Crystal; Symmetry; Case; Method; Calculated energy band gap [eV]
GaTlLi2Te4; #82; +1% uniaxial strain along [001]; PBEsol+D3(BJ); 1.01
Zn16Ti7GeO32; C2/m; -; r²SCANh; 2.90
InAgTi4N2; #187; -; HSE06; 0.00
GdBO3; #15; -; HSE06; 6.99
CaLa5Sb6; C2/m; -; r²SCAN+rVV10; 0.00
TiK3OF5; #8; -; HSE06; 6.26
LaInSe3; Pnma; -; r²SCAN+rVV10; 0.69
CeBaN2; #8; -; r²SCAN; 0.58
Zr2AmCeO7; #74; -; r²SCAN+U; 0.18
Sn2Ge2Te3; #166; -; r²SCAN; 0.00
BiCdP; #24; -; HSE06; 0.00
Ca2ZrMoO6; P21/c; -; HSE06; 1.58